According to PBEsol+SOC, CsMgBi (space group P4/nmm) has a volume of the unit cell (Z = 2) of 225.2 Å³.
According to HSE06 hybrid DFT, monoclinic KGeH3 (space group No. 11) has a unit cell volume of 173.5 Å³, a number of formula units Z of 2 and a volume per atom of 17.35 Å³.
According to r2SCAN meta-GGA, orthorhombic Sr2ZnSbP (space group No. 46) has a unit cell volume of 573.4 Å³ and a number of formula units Z of 4.
At the r2SCAN meta-GGA level, rock salt GeS (space group No. 225) shows a volume of the unit cell of 156.4 Å³, a number of formula units Z of 4 and a volume per atom of 19.54 Å³.
At the PET-OMat-S (machine-learned potential) level, CoFePt2Ni4 (space group Pmmm) shows a conventional cell volume of 98.22 Å³ and a number of formula units Z of 1.
According to vdW-DF-cx, tetragonal intermetallic Mg2ScSn (space group No. 123) has a unit-cell volume (4 atoms) of 85.57 Å³.
At the DFT (PBEsol) level, monoclinic MgGeAl2In2O8 (space group No. 8) shows a volume of the conventional unit cell (28 atoms) of 319.8 Å³.
According to PET-OMat-S (machine-learned potential), cubic intermetallic WAl2 (space group No. 225) has a unit-cell volume (Z = 4) of 227.3 Å³.
At the r2SCAN meta-GGA level, orthorhombic copper gold antimonide CuAuSb4 (space group No. 43) shows a cell volume of 1189 Å³ and a number of formula units Z of 8.
According to r2SCAN+rVV10, monoclinic CaO6Cl2 (space group No. 15) has a unit cell volume (Z = 4) of 492.7 Å³.
At the PET-OMat-S (machine-learned potential) level, rhombohedral B5PAs3Sb (space group No. 160) shows a unit cell volume (hexagonal axes) of 432.1 Å³, a number of formula units Z of 3 and a volume per atom of 14.40 Å³.
At the r2SCAN+rVV10 level, BaBe(OH)4 (space group I4cm) shows a unit cell volume of 394.0 Å³ and a number of atoms in the cell of 40.
According to r2SCAN+rVV10, trigonal calcium hafnium nitride Ca2HfN2 (space group No. 164) has a unit cell volume (5 atoms) of 84.10 Å³.
According to DFT (PBEsol), VAlO3 (space group R-3) has a unit-cell volume (hexagonal axes, Z = 6) of 276.9 Å³.
According to r2SCAN meta-GGA, trigonal barium molybdenum oxide BaMoO4 (space group No. 143) has a unit cell volume of 126.8 Å³ and a number of atoms in the cell of 6.
According to MACE-MPA-0 (machine-learned potential), orthorhombic lead zirconium oxide PbZrO3 (space group No. 62) (remark: doubtful) has a volume of the unit cell of 292.6 Å³, a number of atoms in the cell of 20 and a volume per atom of 14.63 Å³.
According to r2SCAN meta-GGA, zinc-blende SiGe (space group F-43m) has a volume of the conventional unit cell (8 atoms) of 170.4 Å³.
According to r2SCAN meta-GGA, tetragonal lithium nickel germanide LiNiGe (space group No. 129) has a unit cell volume of 90.78 Å³ and a number of atoms in the cell of 6.
According to HISS, tetragonal barium selenide BaSe3 (space group No. 113) has a cell volume (Z = 2) of 228.9 Å³ and a volume per atom of 28.61 Å³.
According to MEAM (force field), Bh CoPt has a conventional cell volume (Z = 1) of 27.26 Å³.
According to DFT (PBEsol), TlCdCrF6 (space group P312) has a unit-cell volume (9 atoms) of 156.2 Å³ and a volume per atom of 17.36 Å³.
According to SevenNet-l3i5+D3(BJ) (machine-learned potential), rhombohedral Sb2Te3 (space group No. 166) has a unit cell volume (hexagonal axes) of 471.0 Å³ and a number of atoms in the cell of 15.
According to SevenNet-l3i5 (machine-learned potential), rhombohedral In6AlAs6P (space group No. 160) has a unit cell volume (hexagonal axes) of 1189 Å³ and a number of atoms in the cell of 42.
According to r2SCAN+rVV10, rhombohedral Rh2SbTe2 (space group No. 160) has a unit-cell volume (hexagonal axes) of 342.4 Å³ and a number of atoms in the cell of 15.
According to SevenNet-0 (machine-learned potential), hexagonal uranium palladium germanide UPdGe (space group No. 189) has a unit cell volume of 176.9 Å³ and a number of atoms in the cell of 9.
At the DFT (PBEsol) level, tetragonal cobalt titanium nickel nitride CoTiNi2N (space group No. 123) (remark: doubtful) shows a volume of the conventional unit cell of 52.87 Å³ and a number of atoms in the cell of 5.
According to DFT (PBEsol), orthorhombic scandium manganese carbide ScMn2C2 (space group No. 70) has a unit cell volume of 416.7 Å³, a number of formula units Z of 8 and a volume per atom of 10.42 Å³.
At the r2SCAN+rVV10 level, orthorhombic SrSbF5 (space group No. 57) shows a unit cell volume (28 atoms) of 422.5 Å³.
According to r2SCAN meta-GGA, orthorhombic silver palladium oxide Ag3Pd5O12 (space group No. 71) has a volume of the unit cell of 463.2 Å³, a number of atoms in the cell of 40 and a volume per atom of 11.58 Å³.
At the DFT-LDA level, Cu2S (space group Pn-3m) shows a volume of the unit cell of 113.7 Å³ and a number of atoms in the cell of 6.
According to vdW-DF2, tetragonal intermetallic Zr3PdZn2 (space group No. 99) has a volume of the conventional unit cell of 121.0 Å³ and a number of atoms in the cell of 6.
According to r2SCAN meta-GGA, La4Mg3Ir2 (space group P2/m) has a unit cell volume (Z = 1) of 252.0 Å³.